Computed values

## Ba2CaC6O6N6 [R-3, no. 148], O-on-N antisite defect (O_N)
r2SCAN with HSE06 band edges results
ZPL for capture of a valence-band hole (initial charge state -1): 4.17 eV
relaxation energy E_rel (hole capture, initial charge -1): 1.81 eV
mean energy of the phonons coupled to hole capture by a centre of charge -1: 88 meV
classical activation energy for non-radiative capture of a hole by the defect with charge -1: 0.77 eV
PL peak position for radiative hole capture by the -1 charge state: 2.36 eV
emission linewidth at 300 K for hole capture by the -1 charge state: 0.97 eV

## BaInP [Pnma, no. 62]
HSE06 results
theoretical band-gap energy (incl. SOC): 0.00 eV

## Sr2AuSb [Fm-3m, no. 225]
PBEsol results
remark: without LO-TO splitting
top zone-centre optical mode: 121 cm⁻¹

## infinite-layer SrCuO2 [P4/mmm, no. 123], ε_biax = +1.6% in the (001) plane
LDA results
frequency of the lowest Γ-point optical mode (negative values denote imaginary frequencies): 150.2 cm⁻¹

## Pm-3m Rb3AuO(110) on P42/mnm MgF2(100)
r2SCAN+rVV10 with HSE06 band edges results
barrier height for holes going from Rb3AuO to MgF2: 8.42 eV
barrier height for electrons going from MgF2 to Rb3AuO: -0.242 eV

## CuCdAlTe3 [Cm, no. 8]
r2SCAN results
remark: signs depend on the cell's orientation
d11 coefficient for second-harmonic generation: 76.2 pm/V
d33 coefficient for second-harmonic generation: -52.8 pm/V
d13 coefficient for second-harmonic generation: -40.6 pm/V
d12 coefficient for second-harmonic generation: -36.5 pm/V
d32 coefficient for second-harmonic generation: 28.1 pm/V
d31 coefficient for second-harmonic generation: -3.35 pm/V

## VCu3 [P6_3/mmc, no. 194]
revTPSS results
magnetization M: 0.00 μB/atom

## CdBeTe2 [I-42d, no. 122], Cd vacancy (V_Cd)
r2SCAN+rVV10 with HSE06 band edges results
(-1/-2) CTL above the VBM: 0.87 eV
(-1/-2) CTL below the CBM: 1.86 eV

## LaPd3B [P4mm, no. 99]
r2SCAN results
per-atom electron population of the occupied B(2p) states: 2.4
centre of gravity of the occupied B 2p states with respect to the Fermi energy: -3.82 eV

## ScVO2(SeO3)2 [P21/c], Cr on Sc's site
r2SCAN with HSE06 band edges results
zero-phonon energy for electron capture at a centre of charge +1: 3.02 eV
reorganization energy for electron capture by the q = +1 defect: 0.81 eV
average vibrational quantum for electron capture by a centre of charge +1: 78 meV
HR factor S, lower limit (e⁻ capture, charge state +1): 10.4
classical barrier for electron capture by multiphonon emission at a center of charge +1: 1.51 eV
luminescence peak if a centre of charge +1 captures an electron radiatively: 2.21 eV

## chalcopyrite MgSiAs2 [I-42d], temperature: 300, grain: 20
PBEsol results
lattice thermal conductivity along the most conductive direction at 300 K from the Boltzmann transport equation with PBEsol: 11.81 W/(m K)
PBEsol-BTE mean phonon thermal conductivity at 300 K neglecting phonon-isotope scattering: 11.62 W/(m K)
four-phonon scattering fraction for heat-carrying phonons at 300 K (BTE, PBEsol): 12.0 %
MFP above which phonons contribute half of κ_L at 300 K from the Boltzmann transport equation with PBEsol: 135.4 nm
a-axis lattice thermal conductivity at 300 K (BTE, PBEsol): 11.81 W/(m K)
lattice thermal conductivity along the b axis at 300 K from the Boltzmann transport equation with PBEsol: 11.81 W/(m K)

## Ca2Pt [P-62m, no. 189]
r2SCAN results
modulus of rigidity: 20.9 GPa
Young's modulus: 55.2 GPa
Poisson's ratio σ: 0.32
calculated density: 5.92 g/cc
modulus of hydrostatic compression: 51.0 GPa
A_U: 0.44

## KY2AuTe4 [Cmcm]
r2SCAN+rVV10 results
energy above the ground-state hull: 43 meV/atom
cohesion energy: 4.26 eV per atom
calculated density: 6.08 g/cc
formation energy E_f calculated with spin–orbit coupling (SOC): -1.318 eV per atom

## HP1-silicon disulfide, shear strain of +1.2% between the [010] and [100] directions
evGW0@r2SCAN results
theoretical minimum direct energy gap: 5.403 eV

## SrLaAgS3 [Pnma]
r2SCAN results
shortest Ag–S bond length: 2.49 Å
shortest La–S bond length: 2.90 Å
shortest Sr–S bond length: 3.00 Å

## Ni2CoSe6 [C2/m]
r2SCAN+rVV10 results
average Bader volume per Ni atom: 10.3 Å^3
average Bader volume per Co atom: 10.2 Å^3
average Bader volume per Se atom: 23.6 Å^3